Simulation summary

[r2SCAN with HSE06 band edges] Zr2Pt2GaBi (I-42d), Pt vacancy, in the growth that favours it most (remark: further charges may be stable): formation energy at the VBM for charge state +2 = 1.88 eV, formation energy at the VBM for charge state +1 = 1.64 eV, formation energy at the VBM for charge state 0 = 1.57 eV, formation energy at the VBM for charge state -4 = 6.85 eV
[r2SCAN with HSE06 band edges] BaZn2O3 (Immm, #71), Zn self-interstitial (Zn_i), in the growth that favours it most: formation energy at the VBM for charge state 0 = 5.18 eV
[r2SCAN with HSE06 band edges] Mg2ZnP2 (P3m1), interstitial H, in the growth that favours it most: formation energy at the VBM for charge state +1 = 0.66 eV, formation energy at the VBM for charge state -1 = 2.86 eV
[r2SCAN+rVV10 with HSE06 band edges] CdGaSbS (R3m, #160), substitutional Si on the Ga site (Si_Ga), in the growth that favours it most: formation energy at the VBM for charge state +1 = 0.04 eV, formation energy at the VBM for charge state 0 = 0.93 eV
[r2SCAN with HSE06 band edges] Cu2AlBSe4 (I-4, #82), vacant Cu site (Va_Cu), site 2c at 0 0.5 0.25, in the growth that favours it most: formation energy at the VBM for charge state 0 = 0.52 eV, formation energy at the VBM for charge state -1 = 0.62 eV
[r2SCAN with HSE06 band edges] La2O2Se (P-3m1, #164), vacant La site (Va_La), in the growth that favours it most: formation energy at the VBM for charge state +1 = 2.90 eV, formation energy at the VBM for charge state 0 = 4.08 eV, formation energy at the VBM for charge state -1 = 4.77 eV, formation energy at the VBM for charge state -2 = 5.54 eV, formation energy at the VBM for charge state -3 = 6.53 eV
[r2SCAN with HSE06 band edges] K2CdO2 (Pbcn, #60), substitutional Cl on the O site (Cl_O), in the growth that favours it most: formation energy at the VBM for charge state -1 = 5.52 eV
[r2SCAN with HSE06 band edges] Mg3TeO6 (R-3, #148), substitutional Sb on the Te site (Sb_Te), site 3a at 0 0 0, in the growth that favours it most (remark: further charges may be stable): formation energy at the VBM for charge state +1 = 2.04 eV, formation energy at the VBM for charge state 0 = 1.63 eV, formation energy at the VBM for charge state -1 = 3.14 eV
[r2SCAN with HSE06 band edges] BaMg5As4 (P-3m1), Mg on Ba's site, in the growth that favours it most: formation energy at the VBM for charge state +2 = 1.53 eV, formation energy at the VBM for charge state 0 = 0.53 eV
[r2SCAN+rVV10 with HSE06 band edges] Ba2BiInSe5 (Cmc21, #36), substitutional Sn on the Bi site (Sn_Bi), in the growth that favours it most: formation energy at the VBM for charge state +1 = -0.57 eV, formation energy at the VBM for charge state 0 = 0.37 eV, formation energy at the VBM for charge state -1 = 1.35 eV
[r2SCAN with HSE06 band edges] Be2SnSiAs4 (I-4, #82), vacant Si site (Va_Si), in the growth that favours it most (remark: further charges may be stable): formation energy at the VBM for charge state +2 = 1.82 eV, formation energy at the VBM for charge state +1 = 1.58 eV, formation energy at the VBM for charge state 0 = 1.63 eV, formation energy at the VBM for charge state -1 = 3.79 eV, formation energy at the VBM for charge state -2 = 4.66 eV, formation energy at the VBM for charge state -3 = 5.93 eV
[r2SCAN+rVV10 with HSE06 band edges] 2H-SnS2, vacant Sn site (Va_Sn), in the growth that favours it most: formation energy at the VBM for charge state +3 = 0.87 eV, formation energy at the VBM for charge state +2 = 0.17 eV, formation energy at the VBM for charge state +1 = 1.59 eV, formation energy at the VBM for charge state 0 = 2.39 eV, formation energy at the VBM for charge state -2 = 6.61 eV
[r2SCAN+rVV10 with HSE06 band edges] Ga2GeTe (I-42d), F on Te's site, in the growth that favours it most: formation energy at the VBM for charge state +1 = 1.62 eV, formation energy at the VBM for charge state 0 = 2.33 eV, formation energy at the VBM for charge state -1 = 2.57 eV
[r2SCAN with HSE06 band edges] AgCd2GaS4 (I-42m, #121), substitutional F on the S site (F_S), in the growth that favours it most: formation energy at the VBM for charge state +1 = -0.06 eV, formation energy at the VBM for charge state -1 = 3.73 eV
[r2SCAN+rVV10 with HSE06 band edges] ordered GeTe0.25Se0.75 (Pmn21, #31), vacant Se site (Va_Se), site 2a at 0 0.76 0.03, in the growth that favours it most (remark: further charges may be stable; By its imaginary polar vibration the perfect crystal would distort at 0 K, and these numbers are for the undistorted form): formation energy at the VBM for charge state +2 = 1.27 eV, formation energy at the VBM for charge state 0 = 1.52 eV, formation energy at the VBM for charge state -2 = 1.69 eV
[r2SCAN with HSE06 band edges] BaSi4O9 (P321), O vacancy, site 6g at 0.11 0.79 0.33, in the growth that favours it most: formation energy at the VBM for charge state +2 = -5.43 eV, formation energy at the VBM for charge state +1 = -1.21 eV, formation energy at the VBM for charge state 0 = 1.57 eV, formation energy at the VBM for charge state -1 = 7.55 eV, formation energy at the VBM for charge state -2 = 13.91 eV